According to r2SCAN, Pd4Cu5Au2 (C2/m) has a cell volume V (22 atoms) of 306.2 Å³.
At the GFN1-xTB (tight binding) level, W3MoS4Se4 (P3m1) shows a unit cell volume (12 atoms) of 215.7 Å³.
At the PBEsol level, LaNi3 (R-3m) shows a volume of the unit cell (hexagonal axes, 36 atoms) of 526.2 Å³.
At the MACE-MPA-0 (machine-learned potential) level, HfW2TiO8 (P2/m) (remark: doubtful: it relaxed to a cell whose proportions differ from the given one's by over 8%) shows a unit cell volume of 145.4 Å³, a number of formula units Z of 1 and a volume per atom of 12.12 Å³.
According to r2SCAN, Rb2KAuO2 (Pnnm) has a unit cell volume (12 atoms) of 287.6 Å³.
According to LDA, GaAl2N3 (I-4m2) has a unit cell volume of 125.5 Å³ and a number of atoms in the cell of 12.
At the PBE level, ZnO (P6_3mc) shows a cell volume of 147.8 Å³, a number of formula units Z of 6 and a volume per atom of 12.32 Å³.
According to r2SCAN, SrNi3B (Imma) has a cell volume of 293.0 Å³, a number of formula units Z of 4 and a volume per atom of 14.65 Å³.
At the r2SCAN level, BiAsTe (Pnma) shows a volume of the conventional unit cell (12 atoms) of 379.6 Å³.
At the HISS level, La4Pt (P2/m) (remark: doubtful: it relaxed to a cell whose proportions differ from the given one's by over 8%) shows a volume of the unit cell of 188.0 Å³ and a number of formula units Z of 1.
According to HSE06, Ga7N2P2As3 (R3m) has a volume of the unit cell (hexagonal axes, 42 atoms) of 787.8 Å³.
At the PBEsol level, Sc4TeS3Se (P-1) shows a volume of the conventional unit cell (18 atoms) of 370.6 Å³ and a volume per atom of 20.59 Å³.
At the r2SCAN level, SrIr2O6 (P-31m) shows a unit cell volume (9 atoms) of 126.8 Å³ and a volume per atom of 14.08 Å³.
At the r2SCAN+rVV10 level, RuPd2NiGe2 (P-4m2) shows a conventional cell volume of 85.37 Å³, a number of atoms in the cell of 6 and a volume per atom of 14.23 Å³.
According to PBE, Pt2PdNiSi4 (Pm) has a volume of the conventional unit cell (8 atoms) of 116.9 Å³.
According to r2SCAN+rVV10, ScSbSe2Te (R3m) has a unit cell volume (hexagonal axes) of 410.3 Å³ and a number of formula units Z of 3.
At the r2SCAN+rVV10 level, KAs4O6Br (P6/mmm) shows a cell volume (Z = 1) of 210.4 Å³ and a volume per atom of 17.53 Å³.
According to optB88-vdW, V7Cu (I4/mmm) has a unit cell volume of 210.0 Å³ and a number of formula units Z of 2.
According to r2SCAN, La3Ag3Sb4 (I-43d) has a unit cell volume of 1072 Å³ and a number of atoms in the cell of 40.
At the PBE level, LiAg2Cd (Fm-3m) shows a conventional cell volume (16 atoms) of 287.7 Å³.
At the HSE06 level, Ga2PSb (Cm) shows a unit cell volume of 389.0 Å³, a number of atoms in the cell of 16 and a volume per atom of 24.31 Å³.
According to PBEsol, SrMg3Cd2 (P6/mmm) has a conventional cell volume (6 atoms) of 152.8 Å³.
According to r2SCAN, MnFeNi2Pt4 (I4/mmm) has a volume of the conventional unit cell of 218.8 Å³ and a number of atoms in the cell of 16.
At the PBEsol level, MgSnO3 (Pm-3m) shows a unit-cell volume (Z = 1) of 65.10 Å³.